Simulation summary

Compound	Symmetry	Functional	Result
AsIF3	Pc	r2SCAN+rVV10	unit cell volume (10 atoms) 211.9 Å³
In3GaN4	Pmn2_1	r2SCAN	unit cell volume (16 atoms) 230.7 Å³; volume per atom 14.42 Å³
IrCu	P4/mmm	PBEsol	unit cell volume 25.82 Å³; number of formula units Z 1
LiAcAsH	P4/nmm	r2SCAN	unit cell volume (Z = 2) 155.0 Å³; volume per atom 19.38 Å³
AlNi7Ge2	I4/mmm	PBEsol	unit cell volume 243.5 Å³; number of formula units Z 2; volume per atom 12.18 Å³
Sn3GaSc2	I4_1/amd	r2SCAN	unit cell volume 529.9 Å³; number of atoms in the cell 24
KCrP2Se2S5	C2	r2SCAN+rVV10	unit cell volume 525.6 Å³; number of formula units Z 2
Li4RuO4	I4/m	PBEsol	unit cell volume (18 atoms) 182.1 Å³; volume per atom 10.12 Å³
ScSe2	P-1	rVV10	unit cell volume 154.8 Å³; number of atoms in the cell 6
Al3CuAg	P3m1	EAM (force field)	unit cell volume (Z = 3) 257.9 Å³; volume per atom 17.19 Å³
Sc2Fe6N	P4/mmm	MACE-MPA-0 (machine-learned potential)	unit cell volume 109.0 Å³; number of formula units Z 1
SnPb2MgSe4	C2/m	PET-MAD-S 1.6 (machine-learned potential)	unit cell volume (16 atoms) 429.0 Å³; volume per atom 26.81 Å³
CoSi3P3	P2_1	r2SCAN	unit cell volume 429.8 Å³; number of formula units Z 4; volume per atom 15.35 Å³
TaHg3Se2F6	P-3m1	r2SCAN+rVV10	unit cell volume 255.0 Å³; number of atoms in the cell 12
InPtPd6	C2/m	r2SCAN	unit cell volume (Z = 2) 247.2 Å³; volume per atom 15.45 Å³
TlAgLu2	Fm-3m	rev-vdW-DF2	unit cell volume 381.7 Å³; number of atoms in the cell 16; volume per atom 23.86 Å³